DFT results

Calculations on La2Ag2O5 in C2/m with r²SCAN+D3(BJ) yield a volume of the unit cell (Z = 2) of 269.8 Å³.
With r²SCAN+U, we obtain for orthorhombic KFePdF6 in Pmma a unit cell volume (Z = 2) of 271.1 Å³.
Calculations on rhombohedral BaZrN2 in R-3m with r2SCAN yield a cell volume (hexagonal axes) of 191.1 Å³ and a number of formula units Z of 3.
Calculations on In2Ga2N3As in Pmm2 with PBEsol yield a volume of the unit cell of 126.2 Å³, a number of formula units Z of 1 and a volume per atom of 15.78 Å³.
Calculations on hexagonal Co2Al5 in P63/mmc with r²SCAN+rVV10 yield a conventional cell volume (28 atoms) of 375.5 Å³.
With r2SCAN, we obtain for MnPd4Ni4 in I4/mmm a cell volume V (Z = 2) of 233.6 Å³ and a volume per atom of 12.98 Å³.
Calculations on tetragonal Rb2NiCl6 in I4/mmm with r²SCAN+rVV10 yield a cell volume of 450.0 Å³ and a number of formula units Z of 2.
With r²SCAN+U, we obtain for monoclinic La2NiGaO6 in P21/c a volume of the unit cell (20 atoms) of 233.4 Å³ and a volume per atom of 11.67 Å³.
Calculations on monoclinic Cd3ZnS2Se2 in Cm with PBEsol yield a conventional cell volume (16 atoms) of 397.2 Å³ and a volume per atom of 24.83 Å³.
Calculations on SrVCoP2 in I-4m2 with r2SCAN yield a unit-cell volume (Z = 2) of 178.5 Å³.
With r²SCAN+rVV10, we obtain for tetragonal Hg4TeSeS2 in I-42m a unit cell volume of 457.4 Å³ and a number of formula units Z of 2.
With PBE+U, we obtain for orthorhombic NaCoS2O8 in Pnnm a unit cell volume of 317.5 Å³ and a number of atoms in the cell of 24.
With r2SCAN, we obtain for hexagonal LaNi2Pt3 in P6/mmm a conventional cell volume (6 atoms) of 100.9 Å³ and a volume per atom of 16.82 Å³.
Calculations on Ta2Ni2Au in P4/mbm with SevenNet-l3i5 (machine-learned potential) yield a unit-cell volume (Z = 2) of 149.8 Å³.
Calculations on CuCoSc2O5 in P3m1 with r²SCAN+U yield a cell volume V (Z = 1) of 105.6 Å³ and a volume per atom of 11.73 Å³.
With PBEsol, we obtain for monoclinic Mg2GeSiO6 in Cc a volume of the unit cell of 421.8 Å³ and a number of atoms in the cell of 40.